NiAs-type IrSb by optB86b-vdW → unit-cell volume (Z = 2) 78.84 Å³
Cd1 Mg1 Se2 (space group R3m, No. 160) by WC → unit cell volume (hexagonal axes) 324.6 Å³, number of formula units Z 3, volume per atom 27.05 Å³
NaKHgTe2 (space group P-4m2) by PBE+D3(BJ) → volume of the conventional unit cell (5 atoms) 182.7 Å³, volume per atom 36.54 Å³
Ga3 O12 Sc3 W1 (space group R3, No. 146) by DFT-r2SCAN → unit cell volume (hexagonal axes) 621.3 Å³, number of atoms in the cell 57
Br4 Ca1 Cd1 (space group P2/m, No. 10) by PET-OMAD-S+D3(BJ) (machine-learned potential) → unit cell volume 168.6 Å³, number of atoms in the cell 6, volume per atom 28.11 Å³
N2 Zr5 (space group C2/c, No. 15) by DFT-r2SCAN → unit-cell volume (Z = 4) 485.5 Å³, volume per atom 17.34 Å³
Au4 Ca2 Zn3 (space group Cmce, No. 64) by DFT-r2SCAN → volume of the unit cell (Z = 4) 695.9 Å³, volume per atom 19.33 Å³
HfGeO4 (space group I41/a) by HSE06+D3 → conventional cell volume (Z = 4) 243.1 Å³
Pd5CdAs (space group P4/mmm) by DFT-r2SCAN → conventional cell volume (7 atoms) 113.0 Å³, volume per atom 16.14 Å³
TiSiOF6 (space group P-1) by r²SCAN+rVV10 → unit cell volume (Z = 8) 1042 Å³
Al1 Cu1 Ti1 Zn1 (space group Pmmm, No. 47) by DFT (LDA) → unit-cell volume (4 atoms) 53.74 Å³, volume per atom 13.43 Å³
LaAg2Zn (space group R-3m) by DFT-r2SCAN → conventional cell volume (hexagonal axes) 271.5 Å³, number of formula units Z 3